Computed values

magnesiochromite (Cr2MgO4); DFT-r2SCAN; orientationally averaged coefficient of linear thermal expansion αL at room temperature from fully quasiharmonic r²SCAN calculations: 4.7 ppm/°C; degree of cancellation of the positive thermal expansivity contribution by negative-γ phonon modes at room temperature (r2SCAN meta-GGA): 4 %; lattice heat conductivity over linear thermal expansivity (λ_lat/α) at room temperature with the r2SCAN functional: 11.80 MW/m; vs measured: linear thermal expansion coefficient 7.2 10⁻⁶/K (spinel, listed for 800 °C)